Ba6PtAgAu (space group P-31c) was studied in DFT (r2SCAN), where its states at the Fermi level equals 0.51 per eV per atom.
PdAg2Bi (space group F-43m) was studied in DFT (r2SCAN), where its unscreened plasma energy of free electrons equals 5.19 eV, its lowest plasmon equals 10.98 eV, its plasmonic quality −ε1/ε2 at 633 nm equals 0.22, its sunlight absorbed by an opaque piece equals 39 %, its daylight through a 10 nm film equals 22 % and its mean interband ε2 from 800 to 2500 nm equals 29.
Within DFT-PBEsol, the (130) surface of MoBeSi (space group Fdd2) is found to have a work function of 4.27 eV.
Within r²SCAN+rVV10 shifted to the HSE06 gap, AcZnGeI (space group R-3m) is found to have a computed onset above band gap of 0.54 eV, an onset of direct absorption at 10 per μm of 1.95 eV, a direct absorption at 589 nm of 28 per μm and an efficiency of an ideal solar cell 0.5 μm thick by direct absorption of 17.3 %.
Within DFT-PBEsol, wurtz-stannite Cu2CdSiS4 (at 7.5 GPa) is found to have a lowest optical phonon at the zone centre (negative if imaginary) of 37.33 cm⁻¹, a mean electronic relative permittivity of 7.842 and a long-wavelength refractive index (mean over directions) of 2.800.
A neutral Ga vacancy in MgV2Ga4 (space group I4/mmm) (28-atom cell, from the pure elements) was studied in DFT (r2SCAN), where its formation energy equals 1.32 eV.
B on Si's site next to a vacancy of Si in zinc-blende SiGe (space group F-43m) (an ordered alloy) was studied in hybrid DFT (HSE06) (remark: B_Si–v_Si can rearrange into a lower defect; B_Si(-1) can rearrange into a lower defect), where its binding energy (positive if they attract) (B_Si(-1) + v_Si(+1) → B_Si–v_Si(0)) equals 0.45 eV, its binding energy (positive if they attract) (B_Si(-1) + v_Si(0) → B_Si–v_Si(-1)) equals 0.20 eV and its binding energy (positive if they attract) (B_Si(-1) + v_Si(-1) → B_Si–v_Si(-2)) equals -0.26 eV.
Within r²SCAN+U, RbNaPu2I8 (space group P2/m) is found to have a mean Bader basin volume (Rb) of 29.9 Å³, a mean Bader basin volume (Na) of 11.3 Å³, a mean Bader basin volume (Pu) of 23.5 Å³ and a mean Bader basin volume (I) of 57.1 Å³.
Sr2PdAlO6 (space group I4/m) was studied in hybrid DFT (HSE06), where its computed gap of one spin equals 2.20 eV.
P-type conduction in ScSe2 (space group C2/m) was studied in r²SCAN + SOC (remark: The undoped crystal's own electrons and holes change the coefficient by 10 μV/K or more up to 10¹⁹ per cm³ at 600 K and up to 10¹⁹ at 900 K, and the second set's often at heavier doping and lower temperature too. Those values hang on the gap, and on giving electrons and holes the same relaxation time. r2SCAN usually makes a gap too narrow. HSE06 gives these bands a gap of 0.87 eV), where its Seebeck coefficient at 900 K (doping 1e+18 per cm³) equals 17 μV/K, its Seebeck coefficient at 900 K (doping 1e+19 per cm³) equals 160 μV/K, its Seebeck coefficient at 900 K (doping 1e+20 per cm³) equals 229 μV/K and its Seebeck coefficient at 900 K (doping 1e+21 per cm³) equals 112 μV/K.
Within DFT-PBEsol, Ba6Se3TeS2 (space group C2/m) (-1% biaxial strain in the (001) plane) is found to have a lowest optical phonon at the zone centre (negative if imaginary) of 47.31 cm⁻¹, a mean electronic relative permittivity of 5.551 and a long-wavelength refractive index (mean over directions) of 2.356.
NaBi3O4Cl2 (space group Amm2) was studied in DFT (r2SCAN), where its electron density of states mass equals 1.3 m_e, its effective density of conduction states at 300 K equals 3.9e+19 per cm³, its distance to the next conduction band equals 0.87 eV, its hole mass equals 2.5 m_e, its hole density of states mass equals 4.7 m_e and its effective density of valence states at 300 K equals 2.6e+20 per cm³.
Within DFT (r2SCAN), DyWB4 (space group Pbam) is found to have a rms displacement along one axis at 0 K (Dy) of 0.028 Å, a rms displacement along one axis at 0 K (W) of 0.024 Å and a rms displacement along one axis at 0 K (B) of 0.052 Å.
Within DFT (r2SCAN), Y5HfAs6 (space group C2/m) is found to have a formation energy of -1.70 eV/atom.
Within r²SCAN+D3(BJ)-ATM, the Nb2IrPdSi2 (010) surface (space group Pmc21) (7.3 Å film) is found to have a surface energy of 3.03 J/m2.
Within HISS, beta-magnesium pyrovanadate (+1% uniaxial strain along [010]) is found to have a computed band gap of 5.39 eV.
Within r²SCAN+U, Sr3NiTa2O9 (space group P-3m1) is found to have a gap slope with pressure of -28.1 meV/GPa, a computed gap slope with log volume of 4.60 eV, a computed least direct gap slope with log volume of 4.64 eV, a log moment slope with log volume of -0.07 and a hydrostatic bulk modulus of 164 GPa.
Within r²SCAN + SOC, ThI3Cl (space group C2/m) is found to have a valence spin splitting of 0.00 meV, a valence spin splitting coefficient α of 0.00 eV Å, a conduction spin splitting of 0.00 meV and a conduction spin splitting coefficient α of 0.00 eV Å.
Within DFT (r2SCAN), Ir3Si (space group I4/mcm) (-3% biaxial strain in the (110) plane, other dimensions held) is found to have a mean distance to the nearest neighbour of 2.423 Å, a shortest distance from Ir to its first shell of neighbours of 2.367 Å and a longest distance from Ir to its first shell of neighbours of 3.041 Å.
Within DFT (r2SCAN), Nb6VZn (space group I4/mmm) is found to have a plasma frequency of 4.14 eV, a rms Fermi velocity of 3.33 ×10⁵ m/s, a resistivity times mean free path of 10.4 ×10⁻¹⁶ Ω m², a lowest plasma frequency of 2.83 eV, a highest plasma frequency of 4.66 eV and a resistivity times mean free path along best axis of 8.34 ×10⁻¹⁶ Ω m².
Within r²SCAN+U, AlVW2O8 (space group P2/c) (at 300 K) is found to have a median free path (heat carriers) of 77 nm, a median speed (heat carriers) of 3.3 km/s and a median lifetime (heat carriers) of 19 ps.
Within OFR2, Zn3Se2Te (space group Imm2) is found to have a formation energy of -0.65 eV/atom.
Within HSE06 + SOC, the interface of In0.625Ga0.375As0.5Sb0.5 with In0.5Al0.5As0.4375Sb0.5625 on GaSb(001) is found to have an electron barrier from the first layer into the second of 0.530 eV, a hole barrier from the first layer into the second of 0.222 eV, a computed first layer's gap of 0.251 eV and a computed second layer's gap of 1.003 eV.
Within r²SCAN+rVV10, Rb2Dy2US6 (space group C2/m) is found to have a formation energy of -2.07 eV/atom.